First-principles data

[DFT-PBEsol] Co2NiAl (P4/mmm): frequency of the lowest Γ-point optical mode (negative values denote imaginary frequencies) = 187.9 cm⁻¹
[DFT-r2SCAN] L10 FeNi (P4/mmm), at 2 GPa: frequency of the lowest Γ-point optical mode (negative values denote imaginary frequencies) = 213.5 cm⁻¹
[PET-OMAD-S (machine-learned potential)] Cu2ZnZrSe4 (I-4): frequency of the lowest Γ-point optical mode (negative values denote imaginary frequencies) = 56.81 cm⁻¹
[r2SCAN+D3(BJ)] rhombohedral Hf2PSe2 (#166): frequency of the lowest Γ-point optical mode (negative values denote imaginary frequencies) = 74.40 cm⁻¹